Computed values

Compound & Space group & System & Functional & Remark & Result & experimental value \\
\hline
SrHBr (strontium hydride bromide) & P4/nmm, no. 129 & - & PBEsol's harmonic phonons & - & change in E$_{g}$ due to zero-point motion at fixed cell parameters -217 meV; fixed-cell bandgap shift ΔE$_{g}$ at T = 300 K -353 meV & - \\
rock salt titanium(III) nitride & Fm$\bar{3}$m, no. 225 & - & PW91 & - & DOS within ~0.4 eV of E$_{F}$ 0.404 states/eV per atom & - \\
InAlO3 & R3m & - & rev-vdW-DF2 & - & calculated lowest direct bandgap 2.375 eV & - \\
Ga2TeSe & P63mc & sheet, 3 layers & DFT-LDA & - & cleaving energy 0.16 J m⁻² & - \\
Rb2Mg2Cr3O12 & P213 & - & r2SCAN+rVV10 & - & volume 14.6 Å³/atom & - \\
Hg$_{3}$SiF$_{6}$ & R$\bar{3}$, no. 148 & - & optB86b-vdW & - & magnetic moment 0.00 μB/atom & - \\
Ba$_{2}$AcNbO$_{6}$ & Imm2, no. 44 & - & r2SCAN meta-GGA & - & magnetic moment 0.00 μB/atom & - \\
crystal of CuI grown at anion share 0.74 and a temperature of 350 °C, with sulfur doping of 10^16.5 per cm³ & - & - & VASP (PBEsol with hybrid band edges) & - & log10 p (cm^-3) 19.12; acceptor level above the valence band maximum 0.327 eV; log10 of the compensating charge density in cm⁻³ 18.14; log₁₀(solubility/cm⁻³) 18.35; supersaturation Δμ -0.116 eV & - \\
TiSiC$_{2}$ & R3m, no. 160 & - & PET-OMat-S (machine-learned potential) & - & Hill-averaged shear modulus G$_{H}$ 68.15 GPa; isotropic Young's modulus in the Voigt–Reuss–Hill (VRH) scheme 180.6 GPa; elastic tensor component C$_{11}$ 316.6 GPa; elastic tensor component C$_{12}$ 100.8 GPa; elastic tensor component C$_{13}$ 92.49 GPa; elastic tensor component C$_{33}$ 346.8 GPa & - \\
YAl$_{2}$N$_{3}$ & C2/c, no. 15 & - & DFT-LDA & doubtful: it includes the strain energy of another functional's geometry & enthalpy of formation -1.72 eV/atom & - \\
CaMg$_{8}$O$_{9}$ & Immm, no. 71 & - & r2SCAN meta-GGA & - & magnetic moment 0.00 μB/atom & - \\
BeAl$_{2}$S$_{4}$ & I$\bar{4}$, no. 82 & - & HSE06 hybrid DFT & - & enthalpy of formation -1.20 eV/atom & - \\
Sc2Mg & I4/mmm & - & GGA-PBEsol & - & volume 23.3 Å³/atom & - \\
KF & Fm-3m & - & HSE06@PBE & - & calculated energy gap 8.44 eV & band gap = 11.0 eV (NaCl structure, approximate value) \\
AgCoCl$_{3}$ & R32, no. 155 & - & r2SCAN+rVV10 & - & volumetric mass density 4.39 g cm⁻³; ΔE vs. competing phases 52 meV atom⁻¹; cohesive energy (E$_{coh}$) 3.28 eV/atom & - \\
L10 TiGa & P4/mmm, no. 123 & - & linear response in PBEsol & - & electron-phonon coupling constant λ 0.35 & - \\
fcc gold & - & ε$_{biax}$ = +2% in the (001) plane, all other strains zero & GGA-PBE & - & resistivity–mean free path product in the basal plane 8.969 10⁻¹⁶ Ω m²; ρλ along the c-axis 9.002 10⁻¹⁶ Ω m²; elastic strain energy 11.58 meV atom⁻¹; mean in-plane stress (negative in compression) 4.758 GPa & - \\
Na$_{3}$AgH$_{4}$O$_{4}$ & Cm, no. 8 & under uniaxial strain of -1.5% in the [010] direction & GGA-PBEsol & doubtful & harmonic mean of the directional hole effective masses 2.598 m_e & - \\
Li3AlS3 & C2 & - & HSE06 hybrid DFT & - & calculated min. direct gap 4.96 eV & - \\
TiV$_{2}$I$_{6}$ & P$\bar{3}$m1, no. 164 & u: 4.1, double counting: following, kelvin: 600 & PBEsol+DMFT at 600 K with U = 4.1 eV & - & magnetic-ion character at the poorer band edge in DMFT, set to 0 if gapless or if a wide band determines the gap 91 % & - \\
CsLuF$_{4}$ & Cmcm, no. 63 & gap: HSE06, wavelength: 589, thickness: 500 & r2SCAN meta-GGA & - & calculated Kane energy E$_{P}$ of the lowest direct interband transition 0.37 eV & - \\
Y$_{3}$Au$_{2}$Al$_{4}$ & P$\bar{6}$2m, no. 189 & - & r2SCAN meta-GGA & - & volumetric mass density 6.74 g cm⁻³; ΔE vs. competing phases 73 meV atom⁻¹; cohesive energy (E$_{coh}$) 4.44 eV/atom; DOS(E$_{F}$) 0.43 per eV per atom & - \\
K$_{2}$C$_{7}$N$_{10}$ & P1, no. 1 & - & r2SCAN+rVV10 & - & enthalpy of formation -0.12 eV/atom & - \\
LiCu$_{3}$O$_{4}$ & C2/m, no. 12 & - & r2SCAN+rVV10 & - & volume 9.5 Å³/atom & - \\
L12 LuAl3 & Pm-3m & - & DFT-LDA & - & volume 17.3 Å³/atom & - \\
defect chalcopyrite HgAl$_{2}$S$_{4}$ & - & - & r2SCAN+D4 & - & volumetric mass density 4.06 g cm⁻³; ΔE vs. competing phases -20 meV atom⁻¹ & density = 4.11 g/cm³ (tetragonal, chalcopyrite type, X-ray density) \\
BeCuS$_{2}$ & P$\bar{4}$m2, no. 115 & - & GGA-PBEsol & - & volume 15.4 Å³/atom & - \\
Na$_{6}$PBi & P$\bar{6}$m2, no. 187 & - & GGA-PBEsol & - & lowest Γ-point phonon frequency excluding acoustic modes (imaginary reported as negative) 53.73 cm-1 & - \\
Al2PAs & R3m & - & DFT-LDA & - & m$_{e}$* 0.32 m_e & - \\
Ca$_{2}$C$_{3}$ & C2/m, no. 12 & - & HSE06 hybrid DFT & - & calculated energy gap 1.76 eV & - \\
Cu2S & Pn-3m & +3% biaxial strain in the (001) plane, other dimensions held & MACE-MPA-0 (machine-learned potential) & - & elastic strain energy 14.09 meV atom⁻¹; mean in-plane stress (negative in compression) 3.470 GPa & - \\
K$_{2}$TiO$_{3}$ (potassium metatitanate) & Pna2$_{1}$, no. 33 & - & r2SCAN+rVV10 & without LO-TO splitting & maximum zone-center phonon frequency (no LO-TO splitting) 844 cm-1 & - \\